First-principles data

a learned potential, at 300 K with vibrations, on a structure that the potential relaxed and DFT didn't predicts that Ni3MnO4 in C2/m has a V(300 K) from an ML potential including phonons of 9.56 Å^3/atom.